{"compound": "Nb2PdSe2S4", "space_group": "C2/m", "method": "r2SCAN + SOC", "remark": "The undoped crystal's own electrons and holes change the coefficient by 10 μV/K or more up to 10²¹ per cm³ at 300 K, up to 10²¹ at 600 K and up to 10²¹ at 900 K, and the second set's often at heavier doping and lower temperature too. Those values, of which some even have their sign reversed, hang on the overlap, and on giving electrons and holes the same relaxation time. r2SCAN can close a real gap", "σ/τ (undoped, best-conducting axis, 300 K) [×10¹⁸ per Ω m s]": 220, "σ/τ (undoped, best-conducting axis, 600 K) [×10¹⁸ per Ω m s]": 220, "σ/τ (undoped, best-conducting axis, 900 K) [×10¹⁸ per Ω m s]": 210, "intrinsic conductivity per relaxation time σ/τ at 300 K along the second most conductive axis [×10¹⁸ per Ω m s]": 31, "intrinsic conductivity per relaxation time σ/τ at 600 K along the second most conductive axis [×10¹⁸ per Ω m s]": 30, "intrinsic conductivity per relaxation time σ/τ at 900 K along the second most conductive axis [×10¹⁸ per Ω m s]": 29}
{"compound": "titanium nitride (100)/RbHoSe₂ (101̄4), fit 2", "method": "r2SCAN+rVV10 with HSE06 band edges", "remark": "this method failed a lab check: a barrier's change between two metals on one substrate; 4f levels left out", "n-type barrier height [eV]": 0.669, "p-type barrier height [eV]": 1.89}
{"compound": "AlVO₄", "space_group": "P6₃mc", "system": "electrons in the conduction band", "method": "HSE06 + SOC", "maximum PF/τ at 300 K [×10¹⁰ W/(m K² s)]": 14, "maximum PF/τ at 600 K [×10¹⁰ W/(m K² s)]": 20, "maximum PF/τ at 900 K [×10¹⁰ W/(m K² s)]": 21}
{"compound": "Sr₂YGaTe₅ (100)", "space_group": "Cmc2₁", "system": "outermost layer half a plane of Sr₂YGaTe₅, subsurface Sr₂YGaTe₅, from the bulk band edges", "method": "r2SCAN+rVV10", "surface EA [eV]": 3.99}
{"compound": "MgHgSn₂P₄", "space_group": "I4̄", "method": "r2SCAN+rVV10", "B/G": 2.21, "longitudinal sound velocity v_L [km s⁻¹]": 4.68, "transverse sound velocity [km s⁻¹]": 2.48, "average elastic wave velocity v_m [km s⁻¹]": 2.78, "θ_D [K]": 283, "minimum lattice thermal conductivity [W/mK]": 0.63}
{"compound": "Hg₃(SeO₄)(TeO₃)₂", "space_group": "P2₁", "method": "r2SCAN+rVV10", "mean Bader charge on mercury atoms [e]": 1.18, "mean Bader charge on tellurium atoms [e]": 2.41, "mean Bader charge on selenium atoms [e]": 2.93, "mean Bader charge on oxygen atoms [e]": -1.13}
{"compound": "Na₆Br₅Cl", "space_group": "C2/m", "method": "r2SCAN+rVV10 shifted to the HSE06 gap", "long-wavelength refractive index": 1.68, "high-frequency dielectric constant ε_∞": 2.81, "589 nm refractive index": 1.70, "long-wavelength birefringence": 0.000, "birefringence Δn at 589 nm": 0.000, "V-number": 38}
{"compound": "MgCd₂Te₃", "space_group": "Cc", "system": "Te-on-Cd antisite defect, Wyckoff site 4a, x = 0.0, y = 0.42, z = 0.0", "method": "r2SCAN+rVV10 with HSE06 band edges", "unpaired-electron count n_unp at a net charge of +2": 0.00, "unpaired-electron count n_unp at a net charge of +1": 1, "unpaired-electron count n_unp at a net charge of 0": 0.00, "unpaired-electron count n_unp at a net charge of -1": 1, "unpaired-electron count n_unp at a net charge of -2": 0.00}
{"compound": "Sr₄Mn₃O₁₀", "space_group": "Cmce", "method": "r2SCAN+U", "density of states effective mass for electrons [m0]": 14, "CB effective density of states at 300 K [cm^-3]": 1.3e+21, "energy of the next same-spin conduction band above the lowest conduction band [eV]": 0.00, "valence-band hole effective mass [m0]": 20, "valence band DOS mass [m0]": 15, "N_v at 300 K [cm^-3]": 1.5e+21}
{"compound": "Ga₆AlAs₅Sb₂", "space_group": "I4̄m2", "method": "r2SCAN", "computed widest band gap in the vicinity of the Fermi level [eV]": 0.697, "computed E_gap (HOMO-LUMO) [eV]": 0.697}
{"compound": "Sc₃Rh₂IrSn₃", "space_group": "P6̄2m", "method": "r2SCAN", "reflectance (λ = 450 nm) [%]": 45, "reflectance (λ = 550 nm) [%]": 50, "reflectance (λ = 633 nm) [%]": 52, "reflectance (λ = 650 nm) [%]": 50}
{"compound": "La₃Au₈Al₃", "space_group": "C2/m", "method": "r2SCAN", "incompressibility [GPa]": 96}
{"compound": "Nb₆VSn", "space_group": "Pm3̄", "method": "r2SCAN", "computed energy gap including spin-orbit interaction [eV]": 0.00}
{"compound": "Lu₆Zn₄CdSi", "space_group": "Cmmm", "method": "PET-MAD-S 1.6 (machine-learned potential)", "lowest Γ-point phonon frequency excluding acoustic modes (imaginary reported as negative) [1/cm]": 48.94}
{"compound": "C₁₅H₁₄FNO₂", "space_group": "C2", "method": "r2SCAN+rVV10", "electron band mass [m0]": 4.30}
{"compound": "RbBaSb", "space_group": "Pnma", "system": "(100) surface", "method": "r2SCAN", "surface ionization potential (IP) [eV]": 2.41}